DFT results

We ran band alignment in G0W0 (on r²SCAN's bands) on the (1 1 0) surface of Ge<sub>2</sub>Te<sub>2</sub>Se in #43 and found that its surface G0W0 ionization potential is 6.25 eV and its surface EA (G0W0) is 3.97 eV.